DFT results

GaB3Sb2P2 [Cmm2] | MS2 | conventional cell volume 267.0 Å³ | number of atoms in the cell 16